Computed values

Formula & Symmetry & Theory & Result \\
\hline
tetragonal Ni$_{4}$Co$_{5}$ & I4/mmm & r²SCAN with spin–orbit coupling & local orbital moment on Ni for spin quantisation along the c axis 0.041 Bohr magnetons; m$_{L}$(Ni) with spins along the a direction 0.041 Bohr magnetons \\
tetragonal NiCrTi$_{2}$ & P4/mmm & r²SCAN with spin–orbit coupling & local orbital moment on Ni for spin quantisation along the c axis 0.001 Bohr magnetons; m$_{L}$(Ni) with spins along the a direction 0.003 Bohr magnetons \\
hexagonal CoMoP & P$\bar{6}$2m & r²SCAN with spin–orbit coupling & local orbital moment on Co for spin quantisation along the c axis 0.007 Bohr magnetons \\
cubic Ni$_{4}$MnZr & F$\bar{4}$3m & r²SCAN with spin–orbit coupling & m$_{L}$(Zr) with spins along the a direction -0.005 Bohr magnetons; m$_{L}$(Mn) with spins along the a direction 0.007 Bohr magnetons; m$_{L}$(Ni) with spins along the a direction 0.023 Bohr magnetons \\